Computed values

Formula & Symmetry & Functional & Result \\
\hline
CsAcO2 & R-3m & r²SCAN+rVV10 & net moment per formula unit 0.00 μB \\
HfZr2Al12C12 & P-3m1 & r2SCAN & total spin moment per formula unit 0.00 μB \\